Calculated properties

V2NiRh (Cmcm)
functional: r²SCAN
unit cell volume (16 atoms): 202.4 Å³

LiTi2O4 (Imm2)
functional: MACE-MPA-0 (machine-learned potential)
unit cell volume: 144.4 Å³
number of atoms in the cell: 14

K₂NaScBr₆ (P2₁/c)
functional: r²SCAN
unit cell volume: 627.2 Å³
number of formula units Z: 2
volume per atom: 31.36 Å³

SrGdCuTe₂Se (Cmcm)
functional: r²SCAN+rVV10
unit cell volume (24 atoms): 660.0 Å³
volume per atom: 27.50 Å³

MgGaAlSe4 (I-4)
functional: PBEsol+D3
unit cell volume (Z = 2): 338.8 Å³

γ′-trinickel aluminide
functional: GGA-PBE
unit cell volume (4 atoms): 45.36 Å³
volume per atom: 11.34 Å³

NiCuAl₂ (P4/mmm)
functional: GGA-PBEsol
unit cell volume: 48.95 Å³
number of formula units Z: 1

Hg₃STe₂ (Cmc2₁)
functional: PET-MAD-S 1.6 (machine-learned potential)
unit cell volume: 769.9 Å³
number of formula units Z: 4

LaYGa₂O₆ (P4/mmm)
functional: PET-OMat-S (machine-learned potential)
unit cell volume: 116.4 Å³
number of formula units Z: 1

ordered MgPb₂I₅.₅Br₀.₅ (Pm)
functional: rVV10
unit cell volume: 707.0 Å³
number of atoms in the cell: 18
volume per atom: 39.28 Å³

ZrTa₂C₂ (Cm)
functional: r²SCAN
unit cell volume (Z = 6): 410.1 Å³

TaMn₂ Laves phase
functional: revTPSS
unit cell volume (Z = 4): 154.3 Å³

Cu₂ZnSiO₄ (C2/m)
functional: r²SCAN+D3(BJ)
unit cell volume: 163.3 Å³
number of atoms in the cell: 16

Zr₆CN₅ (C2/m)
functional: vdW-DF2
unit cell volume: 314.3 Å³
number of formula units Z: 2
volume per atom: 13.09 Å³

Zn₃InBiSe₆ (R3)
functional: HSE
unit cell volume (hexagonal axes): 903.8 Å³
number of formula units Z: 3

Zn₁₁Sn₃Ge₄Sb₂Te₁₀ (I-4m2)
functional: GGA-PBEsol
unit cell volume (Z = 2): 1687 Å³